Q: What does N12-SX give for Mg2CdZnTe4 [P-4m2] (+1% biaxial strain in the (110) plane)?
A: The calculated band gap is 2.37 eV.

Task: estimate the DFT-r2SCAN result for Nb2RuNi [No. 123].
Answer: lowest optical phonon at the zone centre (negative if imaginary) 124.9 cm⁻¹

Q: What does r2SCAN+rVV10 give for RbKB2Br8 [No. 148]?
A: The energy above hull is 1 meV/atom, the cohesive energy is 3.25 eV/atom and the density is 3.58 g/cm³.

Q: What does DFT-r2SCAN give for LaRh2Zn2B [No. 123]?
A: The field gradient Vzz (La) is -15.4 ×10²¹ V/m², the field gradient's asymmetry (La) is 0.00, the quadrupole coupling size (La) is 76.7 MHz, the highest NQR line (La) is 16.4 MHz, the field gradient Vzz (Rh) is 3.76 ×10²¹ V/m² and the field gradient's asymmetry (Rh) is 0.57.

Task: estimate the r2SCAN+rVV10 result for TiGeTe [No. 129].
Answer: shear modulus 40.8 GPa, Young's modulus 97.0 GPa, Poisson ratio 0.19, density 6.62 g/cm³, hydrostatic bulk modulus 33.6 GPa and universal anisotropy index 3.8

Q: What does r2SCAN-L give for a (0 1 0)-oriented surface of BaPt2AsSb [No. 11] (9.3 Å thick layer)?
A: The calculated band gap is 0.00 eV.

Task: estimate the DFT-r2SCAN result for Sr11In3Ga4 [No. 225].
Answer: nearest neighbours (Ga–Ga) 2.72 Å, nearest neighbours (Sr–Ga) 3.35 Å, nearest neighbours (Sr–In) 3.52 Å and nearest neighbours (Sr–Sr) 3.97 Å

Task: estimate the r2SCAN + spin-orbit coupling result for electrons in Cd2SnGeP4 [I-4].
Answer: highest power factor over relaxation time (300 K) 2.8 ×10¹⁰ W/(m K² s), highest power factor over relaxation time (600 K) 17 ×10¹⁰ W/(m K² s) and highest power factor over relaxation time (900 K) 43 ×10¹⁰ W/(m K² s)

Q: What does r2SCAN shifted to the HSE06 gap give for RbCoH4 [No. 12]?
A: The calculated onset above band gap is 0.28 eV, the onset of direct absorption at 10 per μm is 2.50 eV, the direct absorption at 589 nm is 0.00 per μm and the efficiency of an ideal solar cell 0.5 μm thick by direct absorption is 14.0 %.

Q: What does DFT-r2SCAN give for La4MgGa2 [No. 166]?
A: The absorption of a small sphere in water (400 to 700 nm) is 14 μm²/μm³ and the absorption of a small sphere in water (700 to 1350 nm) is 4.9 μm²/μm³.

Task: estimate the r2SCAN+rVV10 result for pilsenite (Bi4Te3).
Answer: highest mode slope 1.7 cm-1/GPa, highest mode Gruneisen parameter 0.40, least Gruneisen parameter of modes from 50 cm-1 -0.1 and bulk modulus 35 GPa

Task: estimate the DFT-r2SCAN result for EuPd2Al3 [No. 191] (remark: metallic, and in good metals electrons carry most of the heat).
Answer: bulk over shear modulus 2.07, longitudinal sound speed 5.04 km/s, transverse sound speed 2.73 km/s, mean sound speed 3.05 km/s, Debye temperature 345 K and minimum lattice thermal conductivity 0.84 W/(m K)

Q: What does r2SCAN+rVV10 give for a-Al–B–Ca–Si–O (15.6 at.% Al, 8.8 at.% B, 8 at.% Ca, 7.6 at.% Si and 59.9 at.% O) (remark: a learned potential made the glass; this method failed its lab check; its conductivities tend to be low)?
A: The Allen-Feldman thermal conductivity (100 K) is 0.443 W/(m K), the Allen-Feldman thermal conductivity (150 K) is 0.623 W/(m K), the Allen-Feldman thermal conductivity (200 K) is 0.746 W/(m K), the Allen-Feldman thermal conductivity (250 K) is 0.832 W/(m K), the Allen-Feldman thermal conductivity (400 K) is 0.975 W/(m K) and the Allen-Feldman thermal conductivity (500 K) is 1.02 W/(m K).

Q: What does PBEsol+DMFT give for S_O (next to 3 Cr and 2 Mg) in CaTi2O4-type magnesium chromite (1 of 24 replaced) (remark: not the ground state)?
A: The largest lasting moment of a d shell in the paramagnet is 2.933 μB and the largest instantaneous moment of a d shell is 3.095 μB.

Q: What does r2SCAN+rVV10 give for ordered Sr0.75Ca0.25Se [No. 65]?
A: The energy above hull is 12 meV/atom, the cohesive energy is 4.72 eV/atom and the density is 4.39 g/cm³.

Task: estimate the DFT-HSE06 result for Ce4SbTe3 [I4/mmm].
Answer: calculated band gap 0.00 eV

Task: estimate the r2SCAN+rVV10 result for BaInN [C2/m].
Answer: quadrupole coupling size (In) 156 MHz, highest NQR line (In) 25.9 MHz, field gradient Vzz (N) -2.09 ×10²¹ V/m², field gradient's asymmetry (N) 0.89, quadrupole coupling size (N) 1.04 MHz and highest NQR line (N) 1.01 MHz

Q: What does DFT-PBEsol give for Ti6PdAu [No. 200]?
A: The energy of formation is -0.38 eV per atom.

Q: What does DFT-r2SCAN give for ordered Zr0.75Ti0.25Au [No. 99]?
A: The states at Fermi level with spin-orbit coupling is 0.52 per eV per atom.

Task: estimate the DFT-r2SCAN result for Zr3O3N2 [No. 8].
Answer: electronic permittivity 5.40, ionic permittivity 13.6, refractive index 2.32, birefringence 0.084, reflectance below the gap 0.158 and electronic polarisability 16.3 Å³ per formula unit

Task: estimate the r2SCAN+rVV10 with HSE06 band edges result for the 2D heterostructure CdI2/Mo0.75W0.25Te2.
Answer: electron barrier from the lower sheet into the upper 0.107 eV

Task: estimate the r2SCAN+rVV10 result for CaGa2I8 [No. 12].
Answer: distance to the next valence band 0.00 eV

Task: estimate the DFT-HSE06 result for a random alloy of ZnSe0.929O0.071 [P63mc].
Answer: calculated band gap 1.98 eV

Q: What does DFT-r2SCAN give for Ca2PdAuAl4 [No. 38]?
A: The reflectance (450 nm) is 54 %, the reflectance (550 nm) is 48 %, the reflectance (633 nm) is 50 % and the reflectance (650 nm) is 50 %.